CeRhSn (space group P-62m); r2SCAN meta-GGA; ΔE$_{hull}$ 0.0 meV per atom; atomisation energy per atom 5.15 eV per atom; electronic DOS g(E$_F$) 1.43 per eV per atom; unenhanced Sommerfeld coefficient γ 10.11 mJ/(mol K²); density 9.13 g cm⁻³; spin-orbit-corrected formation energy per atom -0.931 eV per atom; vs lab value: Sommerfeld coefficient = 290.1 mJ/(mol K²) (ZrNiAl type, polycrystal, low-temperature saturation value of C/T, specific heat)
F$_6$HoKRb$_2$ (space group #14); r2SCAN meta-GGA; isochoric molar heat capacity at 50 K 91 J/(mol K); isochoric molar heat capacity at 100 K 157 J/(mol K); isochoric molar heat capacity at 200 K 210 J/(mol K); isochoric molar heat capacity at 298 K 229 J/(mol K); isochoric molar heat capacity at 600 K 244 J/(mol K); isochoric molar heat capacity at 1000 K 247 J/(mol K)
Ba$_3$O$_9$ReTm$_2$ (space group #164); r2SCAN meta-GGA; ΔE$_{hull}$ 0.0 meV per atom; electronic DOS g(E$_F$) 0.13 per eV per atom; unenhanced Sommerfeld coefficient γ 4.7 mJ/(mol K²); density 7.98 g cm⁻³; net magnetic moment excluding 4f moments 1 μB per formula unit; spin-orbit-corrected formation energy per atom -3.125 eV per atom
BaMn$_2$CmO$_6$ (space group #123); r2SCAN+U; ΔE$_{hull}$ 32 meV per atom; electronic DOS g(E$_F$) 0.09 per eV per atom; unenhanced Sommerfeld coefficient γ 0.26 ×10⁻⁴ k_B/K per atom; density 8.33 g cm⁻³; total moment μ$_{tot}$ 0.00 μB per formula unit; spin-orbit-corrected formation energy per atom -2.670 eV per atom
Pd2Ni6N (space group Fm-3m), (111) surface, 4.2 Å film; PBEsol+DMFT; linear specific heat coefficient γ 100.71 mJ/(mol K²)
a-Co$_{0.6}$B$_{0.28}$C$_{0.06}$W$_{0.06}$; r2SCAN meta-GGA (remark: a learned potential made the glass); phonon contribution to the entropy at 300 K 2.67 k_B per atom; zero-point vibrational energy (ZPVE) 57.6 meV per atom
Ca$_3$GaIn$_2$ (space group #164); r2SCAN meta-GGA; ΔE$_{hull}$ 35 meV per atom; atomisation energy per atom 2.85 eV per atom; electronic DOS g(E$_F$) 0.42 per eV per atom; unenhanced Sommerfeld coefficient γ 6.00 mJ/(mol K²); density 4.31 g cm⁻³
CeHf$_3$O$_8$ (space group #1); r2SCAN meta-GGA; mean atomic volume V$_{at}$ (T = 300 K) 11.92 A^3/atom; density at 300 K 9.33 g cm⁻³; static bulk modulus B$_0$ 211 GPa; B(0 K) 202 GPa; B(300 K) 196 GPa; isobaric heat capacity at 300 K 236 J/(mol K)